Simulation summary

r2SCAN+U predicts that cobalt(II) bromide in Ibam has a theoretical density of 3.67 g/cm3. As measured, CoBr2 (hexagonal, P-3m1) has a density of 4.91 g/cm³ (298 K). HSE06 + SOC predicts that p-type transport in zinc-blende ZnPo has a thermopower at 300 K for a doping level of 1e+18 cm⁻³ of -19 μV K⁻¹, a thermopower at 300 K for a doping level of 1e+19 cm⁻³ of 175 μV K⁻¹ and a thermopower at 300 K for a doping level of 1e+20 cm⁻³ of 73 μV K⁻¹.